We ran r²SCAN+rVV10 on hexagonal ordered W0.5Mo0.5Te0.5Se1.5 (#187) and found that its G-modulus is 35.0 GPa, its modulus of elasticity in tension is 84.7 GPa, its Poisson's ratio is 0.21, its ρ is 8.17 g/cm3, its bulk modulus (K) is 37.6 GPa and its universal anisotropy index (5G_V/G_R + K_V/K_R − 6) is 3.7.

We ran r²SCAN+rVV10 on C15 PrMg2(111) on a fluorite-type DyH2(111) substrate and found that its work of separation W_sep is 1.56 J/m2, its shortest nearest-neighbor distance across the interface is 2.17 angstrom and its work function difference (PrMg2 minus DyH2) is 0.33 eV.

We ran r²SCAN+rVV10 on triclinic C26H18F8N4O8 (#2) and found that its d_NN(C–C) is 1.36 angstrom.

When trigonal SiSb4S7 (#164) is calculated with HSE06 hybrid DFT (remark: doubtful: it includes the strain energy of another functional's geometry), the formation energy per atom is -0.09 eV/atom.

When CaScAs (P4/nmm) is calculated with r2SCAN meta-GGA, the DOS at E_F is 0.31 per eV per atom.

When tetragonal Ba2FeN (#140) (double counting: fixed, bands: r2scan, kelvin: 600) is calculated with r²SCAN+DMFT at 600 K with a fixed double counting, paramagnetic, the paramagnetic DMFT band gap is 0.0 eV, the largest screened local moment along one axis from paramagnetic DMFT is 2.11 Bohr magnetons and the highest DMFT-calculated instantaneous local moment along the quantization axis is 2.44 Bohr magnetons.

When rhombohedral Y2Mn3Al (#166) is calculated with r2SCAN meta-GGA, the average Bader volume per Y atom is 17.3 Å^3, the average Bader volume per Mn atom is 21.7 Å^3 and the average Bader volume per Al atom is 22.1 Å^3.

We ran DFT (PBEsol) on tetragonal CaPbMo2O8 (#82) and found that its real part of the complex refractive index at 193 nm is 2.504, its zero-frequency electronic refractive index (directional average) is 2.197 and its birefringence Δn (n_e − n_o) is -0.056.

When orthorhombic Ni2AuAl (#59) is calculated with r2SCAN meta-GGA, the volume-normalised absorption cross-section of a small spherical particle in water over 400–700 nm is 19 μm²/μm³ and the volume-normalised absorption cross-section of a small spherical particle in water over 700–1350 nm is 5.7 μm²/μm³.

When tetragonal Ag5Al2 (#139) (at 2.5 GPa) is calculated with PBEsol+SOC, the calculated band-gap energy is 0.00 eV.

When tetragonal CoNi12Ge3 (#123) is calculated with r2SCAN meta-GGA, the Co–Ni nearest-neighbor distance is 2.47 angstrom, the d_NN(Ni–Ni) is 2.47 angstrom and the Ni–Ge nearest-neighbor distance is 2.49 angstrom.

We ran HSE06 + spin-orbit coupling on electrons in beta-SnSe and found that its maximum PF/τ at 300 K with a Seebeck coefficient of at least 100 μV/K in magnitude is 5.8 ×10¹⁰ W/(m K² s), its maximum PF/τ at 600 K with a Seebeck coefficient of at least 100 μV/K in magnitude is 23 ×10¹⁰ W/(m K² s) and its maximum PF/τ at 900 K with a Seebeck coefficient of at least 100 μV/K in magnitude is 89 ×10¹⁰ W/(m K² s).

We ran SevenNet-0 (machine-learned potential) on rhombohedral Pt4Cu3 (#146) and found that its frequency of the lowest Γ-point optical mode (negative values denote imaginary frequencies) is 68.41 cm⁻¹.

When orthorhombic Sr2MnGaO5 (#46) is calculated with r²SCAN+U and HSE06, the electronic part of the relative permittivity (ε_el) is 3.96, the lattice contribution to the static dielectric constant is 10.2, the refractive index is 1.99, the optical birefringence is 0.089, the R (below E_g) is 0.109 and the optical polarizability is 14.2 Å³ per formula unit.

When hexagonal Tm5Ge3C (#193) is calculated with r2SCAN meta-GGA, the wavelength of the dip in R(λ) is 660 nm and the reflectance at the dip is 40 %.

We ran r2SCAN meta-GGA on monoclinic V2RhPd8 (#12) and found that its V_zz(V) is -1.07 ×10²¹ V/m², its V-site field-gradient asymmetry parameter is 0.41, its abs(C_Q) for V is 1.34 MHz, its highest nuclear quadrupole resonance frequency of vanadium is 0.282 MHz, its V_zz(Rh) is 2.38 ×10²¹ V/m² and its Rh-site field-gradient asymmetry parameter is 0.53.